PBE predicts that Sn3Ge2Si in P3m1 has a unit cell volume of 175.6 Å³ and a number of formula units Z of 1.
PET-MAD-S 1.6 (machine-learned potential) predicts that PbCd2S2Se in Cmc21 has a unit cell volume (24 atoms) of 694.5 Å³.
PBEsol predicts that MgIn2GeN4 in I-42m has a unit cell volume of 217.0 Å³, a number of formula units Z of 2 and a volume per atom of 13.56 Å³.
PET-MAD-S 1.6 (machine-learned potential) gives Pt3Cd2 in P-3m1 a unit cell volume (Z = 1) of 83.99 Å³.
SevenNet-0 (machine-learned potential) gives YAlN2 in P3m1 a cell volume of 59.22 Å³, a number of formula units Z of 1 and a volume per atom of 14.81 Å³.
LDA predicts that BN in P-6m2 has a unit-cell volume of 34.41 Å³, a number of formula units Z of 2 and a volume per atom of 8.603 Å³.
r2SCAN gives GaAl6 in R-3m a unit cell volume (hexagonal axes) of 336.4 Å³ and a number of formula units Z of 3.
HSE06 gives Ca4TiN4 in P-1 a conventional cell volume (18 atoms) of 281.5 Å³ and a volume per atom of 15.64 Å³.
PBEsol gives CsTl2NbTe4 in I-42m a volume of the conventional unit cell (Z = 2) of 605.3 Å³ and a volume per atom of 37.83 Å³.
HSE06 gives FeNi3 in I4/mmm a unit-cell volume (Z = 2) of 89.94 Å³.
vdW-DF2 gives ErAu2 in I4/mmm a cell volume (6 atoms) of 137.7 Å³.
r2SCAN gives Nb2BAs in P63/mmc a cell volume V (Z = 2) of 119.0 Å³.